{"formula": "Pd2Ni2Ti2ZrAs4", "sg": "Pm, monoclinic", "xc": "r²SCAN", "conventional cell volume [Å³]": 178.5, "number of formula units Z": 1, "volume per atom [Å³]": 16.23}
{"formula": "Sn3SSeTe", "sg": "P3m1", "xc": "PBEsol", "conventional cell volume [Å³]": 160.9, "number of atoms in the cell": 6}
{"formula": "Ga3Ca3Si2", "sg": "Cmcm, orthorhombic", "xc": "r²SCAN", "conventional cell volume [Å³]": 724.8, "number of atoms in the cell": 32}
{"formula": "PbAuCs2F6", "sg": "Fm-3m, cubic", "xc": "PBEsol", "conventional cell volume [Å³]": 792.1, "number of formula units Z": 4, "volume per atom [Å³]": 19.80}
{"formula": "Pt2Ge", "sg": "P63/mmc", "xc": "PBEsol", "conventional cell volume [Å³]": 91.46, "number of atoms in the cell": 6, "volume per atom [Å³]": 15.24}
{"formula": "BaTl2GeTe4", "sg": "P-42_1c, tetragonal", "xc": "r²SCAN", "conventional cell volume (Z = 2) [Å³]": 573.3, "volume per atom [Å³]": 35.83}
{"formula": "Ge3Si2", "sg": "Imma", "xc": "SevenNet-0 (machine-learned potential)", "conventional cell volume [Å³]": 442.9, "number of atoms in the cell": 20}
{"formula": "Al2InScO6", "sg": "P-3m1, trigonal", "xc": "r²SCAN", "conventional cell volume [Å³]": 106.1, "number of atoms in the cell": 10, "volume per atom [Å³]": 10.61}
{"formula": "SnZnCu2O4", "sg": "P4mm, tetragonal", "xc": "r2SCAN+D3(BJ)", "conventional cell volume [Å³]": 112.4, "number of atoms in the cell": 8, "volume per atom [Å³]": 14.06}
{"formula": "Hf3GeO8", "sg": "Amm2, orthorhombic", "xc": "MACE-MPA-0 (machine-learned potential)", "conventional cell volume [Å³]": 266.0, "number of atoms in the cell": 24}
{"formula": "LuUO4", "sg": "I41/amd", "xc": "r²SCAN", "conventional cell volume (Z = 4) [Å³]": 297.1, "volume per atom [Å³]": 12.38}
{"formula": "AlGaAsSb", "sg": "P3m1, trigonal", "xc": "WC", "conventional cell volume [Å³]": 103.4, "number of atoms in the cell": 4, "volume per atom [Å³]": 25.86}
{"formula": "GeSnSTe", "sg": "P4/mmm", "xc": "LDA", "conventional cell volume [Å³]": 98.27, "number of formula units Z": 1}
{"formula": "In6As5Sb", "sg": "Cm, monoclinic", "xc": "PET-OMat-S (machine-learned potential)", "conventional cell volume (24 atoms) [Å³]": 738.9, "volume per atom [Å³]": 30.79}
{"formula": "VZrHf2N4", "sg": "Pmmm, orthorhombic", "xc": "PBEsol", "conventional cell volume (Z = 1) [Å³]": 87.22, "volume per atom [Å³]": 10.90}
{"formula": "Ag4CaO3", "sg": "P-1, triclinic", "xc": "r²SCAN", "conventional cell volume [Å³]": 1358, "number of atoms in the cell": 80}
{"formula": "K3HF2", "sg": "Immm, orthorhombic", "xc": "PBEsol", "conventional cell volume (12 atoms) [Å³]": 234.3, "volume per atom [Å³]": 19.53}
{"formula": "NaGeI3", "sg": "P21/m", "xc": "PBEsol", "remark": "doubtful: it relaxed to a cell whose proportions differ from the given one's by over 8%", "conventional cell volume [Å³]": 360.6, "number of formula units Z": 2}
{"formula": "zinc antimonite", "sg": "P4_2/mbc, tetragonal", "xc": "r2SCAN+rVV10", "conventional cell volume (Z = 4) [Å³]": 425.6}
{"formula": "kotulskite (palladium monotelluride)", "sg": "P6_3/mmc, hexagonal", "xc": "MS2", "conventional cell volume [Å³]": 83.68, "number of formula units Z": 2}
{"formula": "InTi8", "sg": "I4/mmm, tetragonal", "xc": "PBEsol", "conventional cell volume (Z = 2) [Å³]": 307.8, "volume per atom [Å³]": 17.10}
{"formula": "Ba2RhPdSn4", "sg": "Amm2", "xc": "PBEsol", "conventional cell volume (16 atoms) [Å³]": 421.2}
{"formula": "C10H9BrClNO2", "sg": "P21", "xc": "r2SCAN+rVV10", "conventional cell volume [Å³]": 496.3, "number of atoms in the cell": 48, "volume per atom [Å³]": 10.34}
{"formula": "CaInGa2", "sg": "Cmcm", "xc": "PBEsol", "conventional cell volume [Å³]": 349.4, "number of formula units Z": 4}
{"formula": "Al3GaN2Sb2", "sg": "P3m1, trigonal", "xc": "HISS+SOC", "conventional cell volume (8 atoms) [Å³]": 142.0}
{"formula": "Nb2Ti2CN3", "sg": "C2/m, monoclinic", "xc": "r²SCAN", "conventional cell volume (16 atoms) [Å³]": 165.2}
{"formula": "tetragonal tungsten silicide", "xc": "PET-OMat (a learned potential that was trained on PBE), at its own relaxed structure and not DFT's", "conventional cell volume (6 atoms) [Å³]": 82.02}
{"formula": "GaZnNi8Mg18Sb8Te12", "sg": "Pm, monoclinic", "xc": "r2SCAN+rVV10", "conventional cell volume (48 atoms) [Å³]": 1058}
{"formula": "WC-type molybdenum monophosphide", "xc": "PBEsol", "conventional cell volume (Z = 1) [Å³]": 28.32}
{"formula": "Ti3NbSi4", "sg": "Pm, monoclinic", "xc": "HSEsol", "conventional cell volume [Å³]": 115.4, "number of formula units Z": 1}
{"formula": "Mo4SSe7", "sg": "P3m1, trigonal", "xc": "PBE+D3(BJ)", "conventional cell volume (12 atoms) [Å³]": 232.9}
{"formula": "Sr3BaF8", "sg": "R-3m, rhombohedral", "xc": "PBEsol", "conventional cell volume (hexagonal axes) [Å³]": 608.3, "number of atoms in the cell": 36}